Eu2BN2Br (R-3m, rhombohedral) / r²SCAN / mean phonon frequency: 335 cm-1 / Debye temperature of the mean phonon frequency: 642 K / widest phonon gap: 641 cm-1 / zero point energy: 62.3 meV/atom / isochoric specific heat at 298 K: 0.284 J/(g K)
strontium aluminum sulfide SrAl4S7 (Pmn21, orthorhombic), temp. 600 K / r²SCAN / median free path (heat carriers): 1.1 nm / median speed (heat carriers): 1.6 km/s / median lifetime (heat carriers): 0.79 ps